Computed values

- UCu2As2 [P-3m1]: r2SCAN energy above hull 3 meV/atom, states at Fermi level 0.38 per eV per atom, unenhanced Sommerfeld coefficient 4.45 mJ/(mol K²), density 9.11 g/cm³, formation energy with spin-orbit coupling -0.564 eV/atom
- Al₃Ti₃Hf [P6₃/m]: r2SCAN energy above hull 64 meV/atom, cohesive energy 4.82 eV/atom, states at Fermi level 0.48 per eV per atom, unenhanced Sommerfeld coefficient 7.91 mJ/(mol K²), density 5.64 g/cm³, formation energy with spin-orbit coupling -0.365 eV/atom